Computed values

Au2Cu3, (001) film, about 15 Å thick, with Ag for the outermost Au; HSEsol+SOC; density of states within about 0.2 eV of the Fermi level 0.215 states/eV per atom
Hf4In5Al (space group P4/m); DFT-r2SCAN; colour CIELAB (L*) 76; colour CIELAB (a*) 1; colour CIELAB (b*) -1; colour CIELAB (C*) 2
Sc5TeSe4 (space group Immm); DFT-r2SCAN; density 5.19 g/cm³; energy above competing phases 74 meV/atom; cohesive energy 4.92 eV/atom; states at Fermi level 0.64 per eV per atom
BaLa2PtO5 (space group P4/mbm), O vacancy, site 2b at 0 0 0.5, in the growth that favours it most; r2SCAN with HSE06 band edges (remark: further charges may be stable); formation energy with Fermi level at valence band top (charge +2) -1.20 eV; formation energy with Fermi level at valence band top (charge +1) 1.17 eV; formation energy with Fermi level at valence band top (charge 0) 1.94 eV
MgAl3Si4 (space group Im-3m); r2SCAN, for the best-conducting or the mean polarisation; energy of the lowest plasmon for the best-conducting or the mean polarisation 17.01 eV
rhombohedral barium bismuthate, biaxially strained by +1.5% in the (11-20) plane; HSE03 (remark: doubtful: the cells may differ in a second way, such as a distortion that only some of them made, so their differences needn't come from the stated change); calculated band gap 0.6 eV
LiHo3Ge2O8F2 (space group C2/c), oxygen-site vacancy (VO), Wyckoff site 8f, x = 0.23, y = 0.41, z = 0.67; r2SCAN with HSE06 band edges (remark: further charges may be stable); zero phonon line (hole capture at charge +1) 3.20 eV; relaxation energy (hole capture at charge +1) 2.21 eV; mean phonon energy (hole capture at charge +1) 40 meV; lower bound on the Huang Rhys factor (hole capture at charge +1) 55.0; classical barrier to nonradiative capture (hole capture at charge +1) 0.11 eV; emission peak if radiative (hole capture at charge +1) 0.99 eV
Ac2NbVO6 (space group R-3); r2SCAN+U; calculated least direct gap 0.81 eV; calculated band gap with spin-orbit coupling 0.32 eV